V6SiAs (space group F4_132, no. 210); linear response in r²SCAN; electron-phonon coupling λ 0.96
Hf2ZrS5Se (space group P3m1, no. 156); LDA (remark: doubtful: the gap is so narrow that the bands may be inverted); hole mass (harmonic mean over directions) 0.270 m_e
Ba2InGa3Al4 (space group P-4m2, no. 115); r2SCAN; interband ε2 (3 eV) 18; interband ε2 (5 eV) 4.6
cotunnite-type barium hydride; r2SCAN; field gradient Vzz (Ba) 5.40 ×10²¹ V/m²; field gradient's asymmetry (Ba) 0.83; quadrupole coupling size (Ba) 30.8 MHz; highest NQR line (Ba) 17.1 MHz
InGa3N4 (space group P-43m, no. 215), point defect Fe_Ga; r²SCAN with HSE06 band edges; unpaired electrons (charge +1) 4; unpaired electrons (charge 0) 5
MgCdSe2 (space group P-4m2, no. 115), at 300 K; r²SCAN+rVV10; frequency below which heat is carried (50%) 35 cm-1; frequency below which heat is carried (90%) 83 cm-1
V3TeI4Cl3 (space group Cm, no. 8); r²SCAN+U+rVV10; formation energy -0.84 eV/atom
ZrNiPdAl5 (space group I4mm, no. 107); r2SCAN; states at the Fermi level 0.22 per eV per atom
KIn3Br4 (space group P2/c, no. 13); r²SCAN+rVV10; mean Bader basin volume (K) 21.4 Å³; mean Bader basin volume (In) 30.7 Å³; mean Bader basin volume (Br) 38.1 Å³
P-3m1 Ag2BaS2(0001) on C2/c LuNbO4(010); r²SCAN+rVV10; work of separation 0.49 J/m²; shortest distance across 2.44 Å; interface dipole 0.26 eV
Ba4Nd2Cu2O9 (space group P-4n2); r²SCAN shifted to the HSE06 gap; refractive index at long wavelengths 2.05; electronic permittivity 4.19; refractive index at 589 nm 2.12; birefringence at long wavelengths 0.238; birefringence at 589 nm 0.349; Abbe number 16
WV2 (space group Fd-3m, no. 227); optB86b-vdW; theoretical band gap 0.00 eV
CaOs2O6 (space group P-31m, no. 162), (2-1-12) surface; r2SCAN; surface energy 1.03 J/m2
film of NbRh3(100) (Pm-3m) on ZnGa2O4(100) (Fd-3m); r²SCAN+rVV10; shortest distance across 1.90 Å
HgGa4P4Se (space group R3m, no. 160), CB electrons; r²SCAN+SOC; Seebeck coefficient at 300 K (doping 1e+18 per cm³) -230 μV/K; Seebeck coefficient at 300 K (doping 1e+19 per cm³) -118 μV/K; Seebeck coefficient at 300 K (doping 1e+20 per cm³) -112 μV/K; Seebeck coefficient at 300 K (doping 1e+21 per cm³) -45 μV/K
film of PrH2(111) (Fm-3m) on SnSb2Te4(0001) (R-3m); r²SCAN+rVV10; shortest distance across 2.95 Å; interface dipole -1.30 eV
slawsonite (strontium aluminosilicate); r²SCAN shifted to the HSE06 gap; onset of direct absorption at 1 per μm 7.58 eV; theoretical onset above band gap 0.88 eV; onset of direct absorption at 10 per μm 8.34 eV; direct absorption at 589 nm 0.00 per μm; efficiency of an ideal solar cell 0.5 μm thick by direct absorption 0.0 %
Zr2Ni3Zn9 (space group C2/c); r2SCAN; plasma frequency 2.47 eV; rms Fermi velocity 2.93 ×10⁵ m/s; resistivity times mean free path 26.1 ×10⁻¹⁶ Ω m²; lowest plasma frequency 2.22 eV; highest plasma frequency 2.71 eV; resistivity times mean free path along best axis 22.2 ×10⁻¹⁶ Ω m²
BiScS3 (space group P2_1/m, no. 11), at 300 K; r²SCAN+rVV10; median speed (heat carriers along the worst direction) 1.2 km/s; median lifetime (heat carriers along the worst direction) 20 ps
VPt8 (space group I4/mmm, no. 139), (211) surface; r2SCAN; surface energy 2.10 J/m2
LaPt5Sb (space group R-3, no. 148); r2SCAN; mean Bader basin volume (La) 19.2 Å³; mean Bader basin volume (Pt) 19.0 Å³; mean Bader basin volume (Sb) 17.7 Å³
Ta7C (space group P6_3/mmc, no. 194); r2SCAN; volume 16.9 Å³/atom
Ba2CrSnO6 (space group I4/mmm); r²SCAN+U; largest spin moment within a sphere 1.72 μB
MoN-terminated MoN(11−20) (δ-MoN structure)–Fe(110) interface; r²SCAN+rVV10; work of separation 3.89 J/m²; work of adhesion (at most twice the metal's surface energy) 3.89 J/m²; contact angle 68.2 degrees; spacing 1.74 Å